Simulation summary

GeSi$_6$C [P3m1, no. 156] by DFT (PBEsol) → volume of the conventional unit cell 142.5 Å³, number of atoms in the cell 8
niobium disulfide [R$\bar{3}$m, no. 166] by rVV10 → volume of the conventional unit cell (hexagonal axes, 9 atoms) 183.7 Å³
Hf5Rh4Au2Sn6 [Cm] by r2SCAN meta-GGA → volume of the conventional unit cell (34 atoms) 756.5 Å³, volume per atom 22.25 Å³
tantalum [Pm$\bar{3}$n, no. 223] by r2SCAN-L → volume of the conventional unit cell (8 atoms) 149.1 Å³, volume per atom 18.63 Å³